First-principles data

## cubic Ru2 Sb1 Y1 (No. 225), elements: metals
r2SCAN+rVV10 results
lowest antisite pair formation energy: 1.97 eV

## inverse perovskite Sm3SnN
DFT (r2SCAN) results
lowest antisite pair formation energy: 4.75 eV

## monoclinic Ag2 Ge1 Hg1 S2 Se2 (No. 5)
r2SCAN+rVV10 results
lowest antisite pair formation energy: 0.11 eV

## trigonal Bi2 Mg2 Sr1 (No. 164)
r2SCAN+rVV10 results
lowest antisite pair formation energy: 2.21 eV